With r2SCAN+U, we obtain for B2 Mn1 O16 S4 [P21/c] a per-axis rms displacement of Mn atoms from equilibrium at 0 K of 0.048 Å, a per-axis rms displacement of B atoms from equilibrium at 0 K of 0.054 Å, a per-axis rms displacement of S atoms from equilibrium at 0 K of 0.044 Å and a per-axis rms displacement of O atoms from equilibrium at 0 K of 0.065 Å.
With r2SCAN, we obtain for Co/Pt site exchange in Co1 Pt5 [Cmmm] (charge: 0) a close anti-site pair energy of 0.27 eV.
With r2SCAN, we obtain for Fe1 Pt1 Rh1 W1 [I-4m2] a Pt 5d orbital occupancy per atom of 8.8 and a Pt 5d-band center vs. E_F (occupied states) of -4.61 eV.
Calculations on As2 Au3 K2 Rb1 [R-3m] with r2SCAN+rVV10 yield an EFG V_zz (Rb) of -2.91 ×10²¹ V/m², an asymmetry parameter η of the Rb EFG tensor of 0.00, an abs(C_Q) for Rb of 9.39 MHz, a position of the highest-frequency peak in the rubidium NQR spectrum of 4.70 MHz, an EFG V_zz (K) of 0.82 ×10²¹ V/m² and an asymmetry parameter η of the K EFG tensor of 0.00.
With r2SCAN, we obtain for VCoB2 [Pnma] an ε_2 at 3 eV excluding the intraband (Drude) term of 16 and an ε_2 at 5 eV excluding the intraband (Drude) term of 9.1.
With r2SCAN+rVV10, we obtain for RbTlTe5 [Cm] a hull distance of 9 meV/atom, a cohesive energy of the solid of 2.64 eV/atom, a D_calc of 5.98 g cm⁻³ and an E_form (SOC) of -0.370 eV/atom.
Calculations on Fm-3m NbN(100) on C2/m As2Te3(001) with r2SCAN+rVV10 with HSE06 band edges (remark: this method failed a lab check: a barrier's change between two metals on one substrate) yield a Φ_Bn of 0.243 eV and a Φ_Bp of 0.422 eV.
Calculations on In2ZrF11 [Ibam] with r2SCAN yield an avg. Bader charge (In) of 2.28 e, an avg. Bader charge (Zr) of 2.95 e and an avg. Bader charge (F) of -0.68 e.
Calculations on Na2HgMnCl6 [R3] (spins ferromagnetic) with PBEsol+U yield a magnetization M of 0.5 μ_B/atom.
Calculations on H on N's site in amorphous Si2N2O with HSE06 (remark: this method missed its lab check in oxides; a learned potential made the glass) yield a std. dev. over sites, vertical level vs. VBM, +2 → +1 of 0.28 eV, a std. dev. over sites, vertical level vs. VBM, +1 → 0 of 0.72 eV and a std. dev. over sites, vertical level vs. VBM, -1 → 0 of 0.79 eV.
Calculations on Cd1 Ge3 Li2 [P3m1] with r2SCAN yield a D_calc of 5.03 g cm⁻³, an energy above the lowest-energy combination of other phases of 80 meV/atom, a cohesive energy of the solid of 2.78 eV/atom and a N(E_F) of 0.26 per eV per atom.
Calculations on Au2 Ba3 Sn2 [C2/m] with r2SCAN yield a 450 nm reflectance of 38 %, a 550 nm reflectance of 43 %, a 633 nm reflectance of 43 % and a 650 nm reflectance of 43 %.
With r2SCAN, we obtain for Pb2Sn2ZnTe5 [P3m1] a minimum optical phonon frequency ω_min at the Γ point (imaginary modes negative) of 22.63 1/cm.
With r2SCAN, we obtain for the (100) surface of Gd3NTe3 [Pnma] a surface energy γ of 0.2 J/m^2.
Calculations on TbS2 [P21/c] (at 600 K) with r2SCAN yield a lattice contribution to the thermal conductivity of 1.5 W/mK, a lattice thermal conductivity κ_pure of isotopically pure material of 1.5 W/mK, a polycrystalline lattice thermal conductivity (100 nm grain size) of 1.2 W/mK, a lattice thermal diffusivity (D_lat) of 0.75 mm²/s, a heat capacity at constant volume (C_v) of 1.99 MJ/(m³ K) and a heat-capacity-weighted anharmonic linewidth (% of frequency) of 4.4.
Calculations on Br1 Cu1 Te1 [P21/c] with HSE06 yield a calculated bandgap in the monolayer limit of 1.35 eV.
Calculations on an O vacancy (VO) in theta-Al2O3 [C2/m] with HSE06 yield a metastable transition level ε(2+/+) measured from the VBM of 3.62 eV, a metastable transition level ε(2+/+) measured down from the CBM of 2.94 eV, a metastable transition level ε(+/0) measured from the VBM of 2.98 eV and a metastable transition level ε(+/0) measured down from the CBM of 3.58 eV.
With r2SCAN, we obtain for Sr2ScGaO5 [Ima2] (at 600 K) a lattice contribution to the thermal conductivity of 1.9 W/mK, a lattice thermal conductivity κ_pure of isotopically pure material of 1.9 W/mK, a polycrystalline lattice thermal conductivity (100 nm grain size) of 1.7 W/mK, a lattice thermal diffusivity (D_lat) of 0.69 mm²/s, a heat capacity at constant volume (C_v) of 2.75 MJ/(m³ K) and a heat-capacity-weighted anharmonic linewidth (% of frequency) of 7.2.
With r2SCAN+rVV10, we obtain for ordered Cs0.75K0.25Se [Immm] a hull distance of 76 meV/atom, a cohesive energy of the solid of 2.84 eV/atom and a D_calc of 3.76 g cm⁻³.
Calculations on Mg on Cu's site in Cu6Zn3As4S12 [R3] (site 9b at 0.04 0.59 0) with r2SCAN with HSE06 band edges (remark: further charges may be stable) yield a PL FWHM (300 K, hole capture, initial charge -1) of 0.29 eV.
With r2SCAN, we obtain for Au2 Ga2 Sr1 [I4/mmm] a calculated bandgap energy of 0.0 eV.
Calculations on Al2 Ba1 Cu1 [Cmcm] with r2SCAN yield a mean Ba Bader volume of 29.4 Å³, a mean Cu Bader volume of 26.2 Å³ and a mean Al Bader volume of 19.8 Å³.
Calculations on YAsSe4 [P-1] with r2SCAN+rVV10 yield a density of states effective mass of holes of 3.1 m₀, an effective density of states for holes at T = 300 K of 1.4e+20 cm^-3 and a splitting of the top two valence bands of 0.20 eV.
Calculations on interstitial H in amorphous Al2SiO5 with HSE06 (remark: this method missed its lab check; a learned potential made the glass; HSE06 spreads holes too much in silica) yield a std. dev. over sites, vertical level vs. VBM, 0 → -1 of 0.38 eV.
Calculations on K1 N3 O6 Zn1 [R3] (in the KCdN3O6 lattice) with HSE06 yield a calculated minimum direct energy gap of 4.147 eV.
Calculations on Bi1 Fr1 K1 Na1 [P-3m1] with r2SCAN+D3(BJ)+SOC yield a volume per atom of 44 Å³ per atom.
With r2SCAN+rVV10, we obtain for La6 Si1 Te5 [C2/m] a mean La Bader volume of 24.7 Å³, a mean Si Bader volume of 37.4 Å³ and a mean Te Bader volume of 42.9 Å³.
Calculations on K3 O6 Rh1 Tl2 [C2/m] with r2SCAN shifted to the HSE06 gap yield a refractive index at 589 nm normal to the ab plane of 2.14, a refractive index along the b axis at 589 nm of 2.95 and a n_a(589 nm) of 2.96.
Calculations on Cd2 O6 Sb1 Tl1 [R3] with r2SCAN shifted to the HSE06 gap yield a long-wavelength index of refraction of 2.19, an optical permittivity ε_opt of 4.80, a n at 589 nm of 2.38, a long-wavelength birefringence of 0.053, a birefringence Δn at 589 nm of 0.000 and a threshold energy for direct absorption of 1 per micrometer of 2.19 eV.
Calculations on CuZnP2O7 [P-1] with r2SCAN+U yield an abs(C_Q) for Zn of 17.3 MHz and a position of the highest-frequency peak in the zinc NQR spectrum of 5.00 MHz.
Calculations on Zr2TiPdN [P4/mmm] with r2SCAN yield a volume per atom of 16 Å³ per atom.
Calculations on Al2 C4 Ti5 V1 [P-3m1] with MACE-MPA-0 (machine-learned potential) (remark: without LO-TO splitting) yield a highest optical phonon frequency at Γ of 666 1/cm.